compound & symmetry & theory & result \\
\hline
Mg$_2$RbCsI$_6$ & #187 & PET-MAD-S 1.6+D3(BJ) (machine-learned potential) & cell volume 393.9 Å³; number of formula units Z 1; volume per atom 39.39 Å³ \\
TiCsSe$_2$ & #15 & SevenNet-0 (machine-learned potential) & unit cell volume 599.5 Å³; number of formula units Z 4; volume per atom 37.47 Å³ \\
NaKPH & #156 & DFT (r2SCAN) & unit-cell volume (Z = 1) 91.61 Å³; volume per atom 22.90 Å³ \\
AlB2-type TiB2 & P6/mmm & DFT (r2SCAN) & unit cell volume 25.53 Å³; number of formula units Z 1; volume per atom 8.510 Å³ \\
Na$_2$CsP & #225 & PET-OMat-S (machine-learned potential) & unit cell volume (Z = 4) 447.3 Å³; volume per atom 27.95 Å³ \\
PdIrGeSi & P4mm & PET-OMat-S (machine-learned potential) & cell volume (4 atoms) 60.28 Å³ \\
C6H14MgN8O14 & P-1 & r2SCAN+rVV10 & unit cell volume (Z = 1) 403.8 Å³ \\
ordered In$_{0.6}$Ga$_{0.2}$Al$_{0.2}$N & #160 & DFT (r2SCAN) & cell volume V (hexagonal axes, 30 atoms) 410.5 Å³ \\
Sc2Hf2CuP4 & P-6m2 & DFT (r2SCAN) & unit cell volume 155.3 Å³; number of formula units Z 1 \\
SiSe & #36 & r2SCANh & cell volume V (Z = 4) 204.4 Å³ \\
Fe2CoNiPd4P4 & I-42m & PET-OMat-S (machine-learned potential) & cell volume (Z = 2) 306.1 Å³ \\
CoFeTiSi & #216 & SevenNet-0 (machine-learned potential) & volume of the unit cell 187.7 Å³; number of atoms in the cell 16 \\